Within r2SCAN with HSE06 band edges, N on Se's site in chalcopyrite CuGaSe2 (I-42d) (in the growth that favours it most) is found to have a defect formation energy at the valence band maximum (q = 0) of 2.52 eV and a defect formation energy at the valence band maximum (q = -1) of 2.57 eV.

Within r2SCAN meta-GGA, the (111) face of orthorhombic chromium monoboride (no spin) is found to have an electron work function of 5.06 eV. Experimentally, CrB (Cmcm) has a work function of 3 eV (thermionic emission).

Within HSE06 hybrid DFT, PbRuTeO6 (P312, No. 149) (+2% biaxial strain in the (0001) plane, other dimensions held) is found to have a calculated band-gap energy of 1.82 eV.

Within r2SCAN meta-GGA, ScZrCu4Ga2 (P-6m2, No. 187) is found to have a 4s orbital population per Ga atom (occupied states) of 1.3, a band center ε_4s − EF of occupied Ga states of -7.00 eV, a 4p orbital population per Ga atom (occupied states) of 2.8 and a band center ε_4p − EF of occupied Ga states of -2.97 eV.

Ti replacing Ta (Ti_{Ta}) in CaTa2O(P4O13)(P2O7) (C2/m, No. 12) (site 4g at 0 0.24 0) was studied in HSE06 hybrid DFT (remark: further charges may be stable), where its (0/-1) level relative to the valence band maximum equals 0.80 eV and its (0/-1) level's depth below the conduction band minimum equals 4.01 eV.

Within r2SCAN+rVV10, Immm CsO(011) with a P42/mmc PtS(110) overlayer is found to have a work of separation (WoS) of 0.821 J/m2, a d_min (film–substrate) of 2.14 Å and a dipole-induced potential shift at the interface of 4.02 eV.

The (110) face of La3BiSe6 (Cmc21, No. 36) (outermost layer Se, subsurface La) was studied in r2SCAN+rVV10, where its offset of occupied surface levels above the VB edge equals 0.16 eV and its half the trace of the surface stress tensor (tensile positive) equals 0.1 N/m.

Within r2SCAN+U, FeVO3 (P21/c, No. 14) is found to have a V/N of 10.7 Å³ per atom.

Within r2SCAN+rVV10 with HSE06 band edges, Ge replacing Se (Ge_{Se}) in 2H-tungsten diselenide (P63/mmc, No. 194) is found to have a (0/-1) level relative to the valence band maximum of 0.47 eV, a (0/-1) level's depth below the conduction band minimum of 1.03 eV, a (-1/-2) level relative to the valence band maximum of 1.09 eV and a (-1/-2) level's depth below the conduction band minimum of 0.41 eV.

Within r2SCAN+rVV10, FrNa5As2 (Immm, No. 71) is found to have an effective mass of electrons along the crystallographic a axis of 0.083 m₀, an electron m* (∥ b) of 0.10 m₀ and an effective electron mass in the c direction of 0.12 m₀.

Within r2SCAN meta-GGA, Cd3O2S (Cc, No. 9) is found to have a Froehlich coupling parameter of the electron polaron of 0.345, a polaron binding energy for electrons of 16 meV, a conduction-band polaron mass of 0.096 m₀, a hole Fröhlich coupling constant of 1.13, a hole-polaron binding energy Eb of 55 meV and an effective longitudinal optical phonon frequency of 48 meV.

ZrPd2In (P4/mmm, No. 123) was studied in HSE12s, where its electronic DOS in a window of about ±0.2 eV centered on the Fermi energy equals 0.438 states/eV per atom and its average electron speed at the Fermi level equals 4.512 10⁵ m/s.